Simulation summary

Crystal	Functional	Work of separation [J/m²]	Shortest distance across [Å]	Interface dipole [eV]
Pnnm FeAs2(101) on top of Fd-3m ZnGa2O4(100)	r2SCAN+rVV10	1.73	1.88	-0.55